First-principles data

| Compound | Symmetry | Method | Result |
|---|---|---|---|
| Na3GaAs2 | Ibam | r²SCAN | unit-cell volume 586.3 Å³; number of atoms in the cell 24 |
| rhombohedral Cs3K3HgF8 | #166 | r²SCAN | unit cell volume (hexagonal axes, 45 atoms) 1048 Å³; volume per atom 23.30 Å³ |
| trigonal NaLi5P2 | #156 | GGA-PBEsol | unit cell volume 126.8 Å³; number of formula units Z 1; volume per atom 15.85 Å³ |
| cubic Rb2NaAlCl6 | #225 | HSE | volume of the conventional unit cell 1055 Å³; number of atoms in the cell 40 |
| tetragonal Tl2TiBrCl5 | #107 | r2SCAN+rVV10 | conventional cell volume (Z = 2) 471.2 Å³ |
| Ag2CuMnO4 | C2/m | r2SCAN+U | volume of the conventional unit cell (Z = 2) 193.6 Å³ |
| cubic Ca2PtAu | #225 | HSE | unit cell volume 365.0 Å³; number of atoms in the cell 16 |
| hexagonal BaAg2 | #191 | r2SCAN+rVV10 | unit cell volume (Z = 1) 86.91 Å³ |
| monoclinic K3Nb2AsSe11 | #9 | r2SCAN+D3 | volume of the unit cell (Z = 4) 1872 Å³ |
| hexagonal WMoVC3 | #174 | HSE | cell volume (Z = 1) 58.81 Å³ |
| rhombohedral Sc2CF2 | #166 | rev-vdW-DF2 | unit-cell volume (hexagonal axes) 198.3 Å³; number of atoms in the cell 15 |
| L12 ScGa3 | - | optB86b-vdW | unit cell volume (Z = 1) 68.06 Å³ |